First-principles data

[r2SCAN] RhRuLaP2 (#119): energy above the convex hull = 5 meV atom⁻¹, cohesive energy of the solid = 5.68 eV/atom, total density of states (TDOS) at E_F = 0.35 per eV per atom, Sommerfeld constant without mass enhancement = 4.05 mJ/(mol K²), mass density = 7.51 g/cc
[r2SCAN] Ba3Bi2RuO9 (P-1): vibrational entropy at 50 K = 56 J/(mol K), vibrational entropy at 100 K = 153 J/(mol K), vibrational entropy at 200 K = 320 J/(mol K), vibrational entropy at 298 K = 441 J/(mol K), vibrational entropy at 600 K = 684 J/(mol K), vibrational entropy at 1000 K = 870 J/(mol K)
[r2SCAN] Ir2BaGe2 (#139): energy above the convex hull = 0.0 meV atom⁻¹, cohesive energy of the solid = 5.50 eV/atom, total density of states (TDOS) at E_F = 0.20 per eV per atom, Sommerfeld constant without mass enhancement = 2.40 mJ/(mol K²), mass density = 10.38 g/cc, ΔE_f with SOC = -0.673 eV/atom
[r2SCAN] Zn6Au5Pt (#71): energy above the convex hull = 18 meV atom⁻¹, cohesive energy of the solid = 2.92 eV/atom, total density of states (TDOS) at E_F = 0.24 per eV per atom, Sommerfeld constant without mass enhancement = 6.8 mJ/(mol K²), mass density = 14.14 g/cc, ΔE_f with SOC = -0.279 eV/atom
[PBEsol+DMFT] Cu2LuLaO6 (#155), at p = 12 GPa: coefficient of the T-linear term in the electronic heat capacity = 5.16 mJ/(mol K²)
[r2SCAN+rVV10] PtTl2Br2Cl4 (#139): heat capacity at 50 K and constant volume = 111.6 J/(mol K), heat capacity at 100 K and constant volume = 163.8 J/(mol K), heat capacity at 200 K and constant volume = 202.5 J/(mol K), heat capacity at 298 K and constant volume = 213.3 J/(mol K), heat capacity at 600 K and constant volume = 221.4 J/(mol K), heat capacity at 1000 K and constant volume = 223.2 J/(mol K)
[PBEsol] ordered SrSe0.5Te0.5 (#166): S_298.15 = 86.68 J/(mol K)
[r2SCAN+rVV10] ordered CsCd0.5Zn0.5Sb (#72): energy above the convex hull = 27 meV atom⁻¹, cohesive energy of the solid = 2.19 eV/atom, total density of states (TDOS) at E_F = 0.12 per eV per atom, Sommerfeld constant without mass enhancement = 0.84 mJ/(mol K²), mass density = 5.58 g/cc, ΔE_f with SOC = -0.493 eV/atom